Computed values

[r2SCAN0] orthorhombic iridium monosilicide: total moment μ_tot = 0.00 μB per formula unit
[r2SCAN+rVV10] Ge1 Pt1 Se1 (Pca21): total moment μ_tot = 0.00 μB per formula unit
[DFT-r2SCAN] Fe1 Nb2 S5 Te1 (Cm) (remark: another spin order may be lower): total moment μ_tot = 2.39 μB per formula unit
[DFT-r2SCAN] LiPdZn (Cmmm): total moment μ_tot = 0.00 μB per formula unit